r2SCAN run on Ti2GaN in P63/mmc, Ni substituting for Ga, 1 in 8 finished: cell length a = 2.993 Å, cell length c = 13.19 Å, avg. dopant–NN distance (12 neighbors) = 2.858 Å, atomic volume change ΔΩ/Ω_0 = -0.791 %